Simulation summary

r²SCAN predicts that monoclinic SrMg3Ga2 (C2/m) has an intermediate principal plasma energy normalized to the largest of 0.90, a solar absorptance αs (flat surface) of 38 %, a Q_LSP (−ε′/ε″) at 1064 nm of 0.06, a reflectance at 1064 nm of 62 % and a reflectance difference between polarizations at 1064 nm of 11 points.
r²SCAN predicts that MnP-type platinum monogermanide (Pnma) has an intermediate principal plasma energy normalized to the largest of 0.88, a solar absorptance αs (flat surface) of 46 %, a visible light transmission (VLT) at 10 nm film thickness of 21 %, a Q_LSP (−ε′/ε″) at 633 nm of 0.00, a reflectance at 633 nm of 48 % and a reflectance difference between polarizations at 633 nm of 5 points.
r²SCAN predicts that orthorhombic NbTe5 (Cmcm) has an intermediate principal plasma energy normalized to the largest of 0.91, a solar absorptance αs (flat surface) of 49 %, a visible light transmission (VLT) at 10 nm film thickness of 30 %, a Q_LSP (−ε′/ε″) at 633 nm of 0.00, a reflectance at 633 nm of 45 % and a reflectance difference between polarizations at 633 nm of 22 points.
r2SCAN+rVV10 gives trigonal LiSb4Te7 (P-3m1) an intermediate principal plasma energy normalized to the largest of 1, a solar absorptance αs (flat surface) of 43 %, a visible light transmission (VLT) at 10 nm film thickness of 10 %, a Q_LSP (−ε′/ε″) at 633 nm of 0.00, a reflectance at 633 nm of 61 % and a reflectance difference between polarizations at 633 nm of 0 points.